Simulation summary

| crystal | symmetry | system | method | remark | result |
|---|---|---|---|---|---|
| barium platinum gallium antimonide (Ba2Pt6GaSb) | C2/m | - | r²SCAN | - | lightness (L*) 78; a* value -1; yellowness (b*) 1; CIE 1976 a,b chroma 1 |
| intermetallic RhPt3 | Pm-3m | - | r²SCAN | - | ε_1 at 633 nm -22; ε_2 at 633 nm 26 |
| hafnium manganese silicide (Hf2Mn4Si5) | Ibam | (011) surface | r²SCAN | - | adsorption energy of the undissociated NH3 molecule with the r²SCAN meta-GGA -1.54 eV |
| RbZn4(BO3)3 | P2/c | Mn on Zn's site, site 4g at 0.21 0.33 0.56, in the growth that favours it most | r2SCAN with HSE06 band edges | - | defect formation energy of the +2 charge state for E_F at the valence band edge -2.47 eV; defect formation energy of the +1 charge state for E_F at the valence band edge -1.69 eV; defect formation energy of the -1 charge state for E_F at the valence band edge 5.39 eV |
| AuCu2SbS4 | I-42m | +1% axial strain in the [001] direction | PET-MAD-S 1.6 (machine-learned potential) | - | lowest optical phonon frequency at Γ (imaginary shown as negative) -32.30 1/cm |
| barium aluminum phosphide (BaAl2P2) | P2_1/c | - | r2SCAN+SOC | The undoped crystal's own electrons and holes change the coefficient by 10 μV/K or more up to 10¹⁸ per cm³ at 900 K, and the second set's often at heavier doping and lower temperature too. Those values hang on the gap, and on giving electrons and holes the same relaxation time. r2SCAN usually makes a gap too narrow. HSE06 gives these bands a gap of 1.56 eV | undoped electrical conductivity over relaxation time at 600 K 4.4e-05 ×10¹⁸ per Ω m s; undoped electrical conductivity over relaxation time at 900 K 0.0047 ×10¹⁸ per Ω m s |
| intermetallic Ir2Pt2Ni3Al7 | P4/mmm | - | r²SCAN | - | a-axis lattice constant 2.902 Å; c 21.62 Å; density ρ 10.39 g cm⁻³; avg. NN distance r_NN 2.549 Å |
| cesium nickel protactinium telluride (CsNiPaTe3) | P2_1/m | - | r2SCAN+rVV10 | - | absolute value of the spin moment μ_S at the Ni site (SOC included) 0.09 Bohr magnetons; absolute value of the spin moment μ_S at the Pa site (SOC included) 0.18 Bohr magnetons; net spin moment with SOC 0.11 μB per formula unit |